| formula | space group | theory | result |
|---|---|---|---|
| Rb3KAg2P2 | Pm | r²SCAN+rVV10 | effective mass of holes at an angle of 8° to [101] 2.4 mₑ; b-axis hole effective mass 4.7 mₑ; effective mass of holes at an angle of 7° to [10−1] 7.1 mₑ |
| Rb2Ni3Se4 | Fddd, no. 70 | r2SCAN | mh* along a 1.1 mₑ; b-axis hole effective mass 1.1 mₑ |
| K4BiNp3S8 | R-3m, no. 166 | r²SCAN+rVV10 | hole effective mass in the ab plane 1.1 mₑ; hole effective mass along c 29 mₑ |
| Li2TeI6 | R-3 | r²SCAN+rVV10 | hole effective mass in the ab plane 1.7 mₑ; hole effective mass along c 2.2 mₑ |
| AlSe | C2/m | r²SCAN+rVV10 | effective mass of holes at 20° to the a-axis 0.19 mₑ; b-axis hole effective mass 1.8 mₑ; effective mass of holes at 20° to the ab-plane normal 2.0 mₑ |
| Pt2SeS3 | C2/m | r²SCAN+rVV10 | valence-band hole effective mass at an angle of 17° to c 0.93 mₑ; b-axis hole effective mass 1.5 mₑ; hole effective mass at 17° from the a* axis 3.1 mₑ |
| SrZnNi(PO4)2 | P-1, no. 2 | r²SCAN+U | effective hole mass along a direction 9 degrees from the crystallographic b axis 6.4 mₑ; valence-band hole effective mass at an angle of 34° to c 19 mₑ; hole effective mass at 18° from the a* axis 34 mₑ |
| PbTiTeO6 | P-31c, no. 163 | r2SCAN | hole effective mass in the ab plane 0.91 mₑ; hole effective mass along c 0.48 mₑ |
| CoP3O9 | P-1, no. 2 | r²SCAN+U | effective mass of holes at 21° to the ab-plane normal 6.0 mₑ; effective mass of holes at an angle of 9° to [110] 12 mₑ; effective mass of holes at an angle of 20° to [1−10] 20 mₑ |
| K2Hg2PtCl8 | C2/m, no. 12 | r²SCAN+rVV10 | b-axis hole effective mass 7.0 mₑ; valence-band hole effective mass at an angle of 11° to c 13 mₑ; hole effective mass at 11° from the a* axis 28 mₑ |
| PrOsH5 | Cmcm, no. 63 | r2SCAN | hole effective mass along c 0.61 mₑ; mh* along a 3.1 mₑ; b-axis hole effective mass 11 mₑ |
| Ca3InN3 | Cmcm, no. 63 | r2SCAN | b-axis hole effective mass 0.30 mₑ; hole effective mass along c 1.3 mₑ; mh* along a 6.3 mₑ |
| NaPbBiS3 | P2_1/m, no. 11 | r²SCAN+rVV10 | hole effective mass at 11° from the a* axis 0.58 mₑ; b-axis hole effective mass 1.6 mₑ; valence-band hole effective mass at an angle of 11° to c 2.2 mₑ |
| Ag7NbS6 | P1 | r2SCAN | hole effective mass at 15° from the a* axis 0.37 mₑ; valence-band hole effective mass at an angle of 11° to c 1.7 mₑ; effective mass of holes at 12° to the ac-plane normal 4.9 mₑ |
| GaTeF | Pnnm, no. 58 | r²SCAN+rVV10 | hole effective mass along c 0.72 mₑ; b-axis hole effective mass 0.83 mₑ; mh* along a 1.6 mₑ |
| CH2N6O2 | P-1, no. 2 | r²SCAN+rVV10 | effective mass of holes at 12° to the ab-plane normal 23 mₑ |
| BiInSe2 | R3m, no. 160 | r²SCAN+rVV10 | hole effective mass in the ab plane 0.34 mₑ; hole effective mass along c 0.18 mₑ |
| Na3Tl3VBr8 | R-3m, no. 166 | r²SCAN+U+rVV10 | hole effective mass in the ab plane 6.0 mₑ; hole effective mass along c 3.6 mₑ |
| C6H18O8P2Zn | C2/c, no. 15 | r²SCAN+rVV10 | effective mass of holes at 32° to the ab-plane normal 0.53 mₑ; effective mass of holes at an angle of 11° to [10−1] 16 mₑ |
| TlTi2F7 | Cmmm, no. 65 | r²SCAN+U | hole effective mass along c 11 mₑ; b-axis hole effective mass 34 mₑ |
| ScSi4B18C | C2/m, no. 12 | r2SCAN | hole effective mass along [101] 0.48 mₑ; b-axis hole effective mass 1.0 mₑ; valence-band hole effective mass at an angle of 22° to c 1.6 mₑ |
| Rb3CmV2O8 | P-3m1 | r2SCAN | hole effective mass in the ab plane 6.7 mₑ |
| Ti2CoIrAs2 | Pm, no. 6 | r2SCAN | b-axis hole effective mass 0.76 mₑ; effective mass of holes at 2° to the a-axis 1.1 mₑ; effective mass of holes at 2° to the ab-plane normal 14 mₑ |
| Ba4TeSe3 | Pmmm, no. 47 | r²SCAN+rVV10 | b-axis hole effective mass 0.65 mₑ; mh* along a 0.71 mₑ; hole effective mass along c 1.0 mₑ |